First-principles data

According to r2SCAN, the (001) Ca3Ni4As4 surface (space group Immm) (slab: large) has an adsorption energy of C by r2SCAN of 2.937 eV.
According to r2SCAN, Ni3B (space group Pnma) has a mean phonon frequency (Ni) of 215 cm-1 and a mean phonon frequency (B) of 506 cm-1.